Simulation summary

trigonal LiTe6Zr3 (P-3m1) by r2SCAN+rVV10 => volume of the conventional unit cell (10 atoms) 284.3 Å³, volume per atom 28.43 Å³
Sc8Sb (I4/mmm) by r²SCAN => cell volume (Z = 2) 432.5 Å³, volume per atom 24.03 Å³
cubic Pt6SbSn (Fm-3m) by PET-OMat-S (machine-learned potential) => conventional cell volume 540.3 Å³, number of formula units Z 4
tetragonal AlNbRu2 (P4/mmm) by PBE => unit cell volume 59.15 Å³, number of formula units Z 1
monoclinic O2Si (C2/c) by non-SCC DFTB (tight binding) => unit cell volume 333.6 Å³, number of atoms in the cell 24
monoclinic Cd6S5Se (Cm) by vdW-DF => cell volume V 682.4 Å³, number of atoms in the cell 24
orthorhombic AgAlLiScSe4 (Aem2) by r²SCAN => cell volume (Z = 4) 814.3 Å³
tetragonal CHf2N (P4/mmm) by LDA => unit cell volume (Z = 1) 46.20 Å³
monoclinic AsPTa (P2/c) by r²SCAN => unit cell volume (24 atoms) 408.4 Å³
La5RuZn2 (Pbam) by r²SCAN => cell volume V 468.3 Å³, number of atoms in the cell 16
cubic NiRhScZn (F-43m) by mBEEF => cell volume (16 atoms) 227.9 Å³, volume per atom 14.24 Å³
tetragonal OSZn2 (I-42d) by HSE06 => volume of the unit cell 247.2 Å³, number of formula units Z 4
orthorhombic Al3AsP2 (Imm2) by PBE => cell volume (Z = 2) 261.3 Å³, volume per atom 21.78 Å³
sulvanite-type Cu3Se4V by MACE-MPA-0+D3(BJ) (machine-learned potential) => conventional cell volume 165.6 Å³, number of formula units Z 1
rhombohedral ErLiS2 (R-3m) by r²SCAN => volume of the conventional unit cell (hexagonal axes, Z = 3) 238.8 Å³
tetragonal Al2InN3 (I-4m2) by PBEsol => cell volume V 143.7 Å³, number of formula units Z 2
LiBiO3 (P21/c) by r²SCAN => cell volume V 540.0 Å³, number of atoms in the cell 40, volume per atom 13.50 Å³
(H3O)NO3 (Pna21) by r2SCAN+rVV10 => cell volume V (32 atoms) 276.8 Å³
zincblende MgTe by r2SCAN+rVV10 => unit cell volume 267.3 Å³, number of atoms in the cell 8
triclinic O3VZn (P-1) by r2SCAN+U => cell volume (Z = 2) 136.7 Å³
monoclinic H2N2O4Si3 (C2/c) by r2SCAN+rVV10 => volume of the conventional unit cell 480.9 Å³, number of formula units Z 4
cubic Ni6PtY12 (Im-3) by r²SCAN => unit cell volume (Z = 2) 883.9 Å³
trigonal Ni3SnZn2 (P-3m1) by r²SCAN => cell volume 77.31 Å³, number of atoms in the cell 6
monoclinic KO2RbTl2 (Cm) by r²SCAN => conventional cell volume 296.6 Å³, number of formula units Z 2, volume per atom 24.72 Å³